[r²SCAN+rVV10] W9Re [P4/mmm], partner: Cu(001), face: (0 0 1): DFT (r2SCAN+rVV10) work of adhesion to the copper (001) surface = 4.15 J m⁻², ratio of work of adhesion to work of cohesion for the interface with Cu(001) (DFT, r2SCAN+rVV10) = 1.01